Computed values

DD-RSH-CAM gives cubic double perovskite Sr2AlNbO6 a calculated largest energy gap near the Fermi level of 5.898 eV and a calculated energy separation between the highest filled and lowest empty states of 5.898 eV.
HSE06 hybrid DFT gives S_Sb in K2CaCdSb2 (P-4m2) (1 of 8 replaced) a calculated largest energy gap near the Fermi level of 0.925 eV and a calculated energy separation between the highest filled and lowest empty states of 0.000 eV.
HSEsol predicts that P_Ga^× (site 3 of 4) in Ga4Al3P4As3 (Cm) (periodic cell with 42 atoms) has a calculated largest energy gap near the Fermi level of 1.069 eV and a calculated energy separation between the highest filled and lowest empty states of 0.667 eV.
HISS gives CaGa2As2O7 (R32) a calculated largest energy gap near the Fermi level of 5.988 eV, a calculated energy separation between the highest filled and lowest empty states of 5.988 eV, an arithmetic mean of the Voigt and Reuss shear moduli of 26.53 GPa, a Young's modulus (Voigt–Reuss–Hill average) of 70.93 GPa, a second-order elastic constant C11 of 149.7 GPa and a second-order elastic constant C12 of 76.77 GPa.
HSE06 hybrid DFT gives Mg4NiO5 (C2/m) a calculated largest energy gap near the Fermi level of 5.213 eV, a calculated energy separation between the highest filled and lowest empty states of 5.213 eV and a largest single-site spin moment (m_max) of 1.697 μB.
Experiment gives undoped BaTiO3 (P4mm) a band gap of 3.15 eV. r2SCAN meta-GGA gives Sr_Ba in tetragonal BaTiO3 (12.5% Sr doping) a calculated largest energy gap near the Fermi level of 2.237 eV and a calculated energy separation between the highest filled and lowest empty states of 2.237 eV.
DFT (PBEsol) gives Ga_Sb^× (site 3 of 5) in Ga5Al3Sb8 (Amm2) (periodic cell with 32 atoms) a calculated largest energy gap near the Fermi level of 0.247 eV and a calculated energy separation between the highest filled and lowest empty states of 0.000 eV.
DFT-LDA predicts that Cd2HgS3 (Cm) has a calculated largest energy gap near the Fermi level of 0.406 eV and a calculated energy separation between the highest filled and lowest empty states of 0.406 eV.
HSE06 hybrid DFT gives HgZn4SeTe4 (R3m) a calculated largest energy gap near the Fermi level of 0.823 eV and a calculated energy separation between the highest filled and lowest empty states of 0.823 eV.
HSE06 hybrid DFT predicts that defect pyrochlore KNbO3 has a calculated largest energy gap near the Fermi level of 4.570 eV and a calculated energy separation between the highest filled and lowest empty states of 4.570 eV.
HSE06 hybrid DFT predicts that Te_Sb (site 1 of 2) in Ga4PAs2Sb (P3m1) (1 of 6 replaced) has a calculated largest energy gap near the Fermi level of 0.567 eV and a calculated energy separation between the highest filled and lowest empty states of 0.000 eV.
HSE12+SOC gives Se_O (6-fold site) in Li7TaO6 (R3) (1 of 24 replaced) a calculated largest energy gap near the Fermi level of 5.076 eV and a calculated energy separation between the highest filled and lowest empty states of 5.076 eV.
DD-PBE0 predicts that V_Ga^× (site 2 of 2) in CrGa2AlO6 (R3) (periodic cell with 40 atoms) has a calculated largest energy gap near the Fermi level of 1.864 eV, a calculated energy separation between the highest filled and lowest empty states of 1.116 eV, a net spin magnetization integrated over the cell of 9 μB and a largest single-site spin moment (m_max) of 2.460 μB.
DFT (PBEsol) gives As_O in HfGeO4 (I41/a) (1 of 16 replaced) a calculated largest energy gap near the Fermi level of 1.380 eV and a calculated energy separation between the highest filled and lowest empty states of 0.038 eV.
HSE06 hybrid DFT predicts that Cd5ZnS5Se (Cm) has a calculated largest energy gap near the Fermi level of 2.089 eV and a calculated energy separation between the highest filled and lowest empty states of 2.089 eV.
LAK predicts that Ge_Ga in GaAl3Sb4 (P3m1) (1 of 4 replaced) has a calculated largest energy gap near the Fermi level of 0.302 eV and a calculated energy separation between the highest filled and lowest empty states of 0.000 eV.